Simulation summary

AuO2Rb5Te [P4/mmm] was studied in r2SCAN+rVV10 shifted to the HSE06 gap, where its calculated offset of the absorption onset above the band gap equals 0.53 eV, its direct optical absorption onset E_onset at 10 μm⁻¹ equals 3.88 eV, its optical absorption coefficient for vertical transitions at a wavelength of 589 nm equals 0.00 per μm and its photovoltaic efficiency limit of a 0.5 μm film from direct optical transitions equals 4.5 %.
Within r2SCAN shifted to the HSE06 gap, BaNbO6Rh [C2] is found to have a calculated offset of the absorption onset above the band gap of 0.04 eV, a direct optical absorption onset E_onset at 10 μm⁻¹ of 2.05 eV, an optical absorption coefficient for vertical transitions at a wavelength of 589 nm of 8.3 per μm and a photovoltaic efficiency limit of a 0.5 μm film from direct optical transitions of 23.8 %.
LaAg2BiS4 [P2/m] was studied in r2SCAN shifted to the HSE06 gap, where its calculated offset of the absorption onset above the band gap equals 0.88 eV, its direct optical absorption onset E_onset at 10 μm⁻¹ equals 2.57 eV, its optical absorption coefficient for vertical transitions at a wavelength of 589 nm equals 0.68 per μm and its photovoltaic efficiency limit of a 0.5 μm film from direct optical transitions equals 11.3 %.
Within r2SCAN+U shifted to the HSE06 gap, CrFe3Mn2O24P6 [P1] is found to have a calculated offset of the absorption onset above the band gap of 0.00 eV, a direct optical absorption onset E_onset at 10 μm⁻¹ of 1.36 eV, an optical absorption coefficient for vertical transitions at a wavelength of 589 nm of 14 per μm and a photovoltaic efficiency limit of a 0.5 μm film from direct optical transitions of 33.1 %.
Na3O8RuSc3 [R-3m] was studied in r2SCAN shifted to the HSE06 gap, where its calculated offset of the absorption onset above the band gap equals 0.15 eV, its direct optical absorption onset E_onset at 10 μm⁻¹ equals 3.46 eV, its optical absorption coefficient for vertical transitions at a wavelength of 589 nm equals 0.00 per μm and its photovoltaic efficiency limit of a 0.5 μm film from direct optical transitions equals 7.0 %.
Within r2SCAN+rVV10 shifted to the HSE06 gap, Cs2NaGdP2 [Ibam] is found to have a calculated offset of the absorption onset above the band gap of 0.41 eV, a direct optical absorption onset E_onset at 10 μm⁻¹ of 2.45 eV, an optical absorption coefficient for vertical transitions at a wavelength of 589 nm of 0.36 per μm and a photovoltaic efficiency limit of a 0.5 μm film from direct optical transitions of 15.8 %.
FeMg2Na3O6 [C2/m] was studied in r2SCAN+U shifted to the HSE06 gap, where its calculated offset of the absorption onset above the band gap equals 0.40 eV, its direct optical absorption onset E_onset at 10 μm⁻¹ equals 2.84 eV, its optical absorption coefficient for vertical transitions at a wavelength of 589 nm equals 0.00 per μm and its photovoltaic efficiency limit of a 0.5 μm film from direct optical transitions equals 6.0 %.
Within r2SCAN+U shifted to the HSE06 gap, CoMnO8P2 [P21/m] is found to have a calculated offset of the absorption onset above the band gap of 0.01 eV, a direct optical absorption onset E_onset at 10 μm⁻¹ of 2.84 eV, an optical absorption coefficient for vertical transitions at a wavelength of 589 nm of 0.00 per μm and a photovoltaic efficiency limit of a 0.5 μm film from direct optical transitions of 15.7 %.